Calculated properties

When BaLaBiNiO6 [P1] is calculated with r2SCAN+U and HSE06, the strongest infrared line is 291 cm-1, the strongest infrared line's intensity is 1472 km/mol, the total infrared intensity is 7331 km/mol and the highest polar longitudinal frequency is 612 cm-1.

When SnPmCsS3 [P2_1/m] is calculated with r2SCAN+rVV10 shifted to the HSE06 gap, the refractive index at 589 nm (nearly perpendicular to the bc plane) is 2.36, the refractive index at 589 nm (at 7° from c) is 2.39 and the refractive index at 589 nm (along b) is 3.07.

When Ag3YTe3 [R-3] is calculated with r2SCAN + SOC, the valence spin splitting is 0.00 meV, the valence spin splitting coefficient α is 0.00 eV Å, the conduction spin splitting is 0.00 meV and the conduction spin splitting coefficient α is 0.00 eV Å.

We ran PBEsol+DMFT at 600 K with a fixed double counting, paramagnetic on hexagonal SnMn3 (double counting: fixed, kelvin: 600) and found that its paramagnet's gap by DMFT is 0.0 eV, its paramagnet's largest lasting local moment along one axis by DMFT is 3.50 μB and its largest instantaneous local moment along one axis by DMFT is 3.62 μB. When SnMn3 (P63/mmc) is measured, the band gap is 0 eV (a metal, no gap).

We ran r2SCAN+rVV10 with HSE06 band edges on I4/mmm TiH2(101) on R-3m CdCl2(0001) (remark: this method failed a lab check: a barrier's change between two metals on one substrate) and found that its electron barrier is 0.179 eV and its hole barrier is 4.68 eV.

When Co3Y3Si7 [Amm2] is calculated with DFT (r2SCAN), the mean Bader charge (Y) is 1.70 e, the mean Bader charge (Co) is -1.09 e and the mean Bader charge (Si) is -0.26 e.

When amorphous Hf40La25Ta23Sr12 oxide is calculated with r2SCAN+rVV10 (remark: a learned potential made the glass; this method failed its lab check; its conductivities tend to be low), the Allen-Feldman thermal conductivity (100 K) is 0.377 W/(m K), the Allen-Feldman thermal conductivity (150 K) is 0.502 W/(m K), the Allen-Feldman thermal conductivity (200 K) is 0.593 W/(m K), the Allen-Feldman thermal conductivity (250 K) is 0.658 W/(m K), the Allen-Feldman thermal conductivity (400 K) is 0.762 W/(m K) and the Allen-Feldman thermal conductivity (500 K) is 0.794 W/(m K).

When WMg2SrN4 [Pmn2_1] is calculated with DFT (r2SCAN), the field gradient Vzz (Sr) is 5.66 ×10²¹ V/m², the field gradient's asymmetry (Sr) is 0.95, the quadrupole coupling size (Sr) is 41.7 MHz, the highest NQR line (Sr) is 6.42 MHz, the field gradient Vzz (Mg) is 0.95 ×10²¹ V/m² and the field gradient's asymmetry (Mg) is 0.11.